HSE06 gives nickel germanate (Pnma) a Λ_50 at room temperature (phonon BTE, HSE06) of 49.7 nm and a relative contribution of four-phonon processes to the scattering of heat-carrying modes at room temperature, from the Boltzmann transport equation with HSE06 of 4.2 %.